Calculated properties

At the r2SCAN+rVV10 level, Cs<sub>3</sub>InO<sub>3</sub> in P2<sub>1</sub>/c shows a distance to the next valence band of 0.00 eV. According to r2SCAN+rVV10, Ba<sub>2</sub>Sr<sub>2</sub>As<sub>2</sub>O in I4/mmm has a distance to the next valence band of 0.00 eV. At the DFT-r2SCAN level, B-ditantalum pentoxide in C2/c shows a distance to the next valence band of 0.20 eV. At the r2SCAN+rVV10 level, C<sub>14</sub>H<sub>10</sub>N<sub>4</sub>O<sub>6</sub>S in P-1 shows a distance to the next valence band of 0.05 eV.